Crystal  Space group  Theory  Net moment per formula unit [μB]
VNiSi2  I4/mmm  r²SCAN  0.73
NiRhBi4  P2/m, no. 10  r2SCAN+rVV10  0.00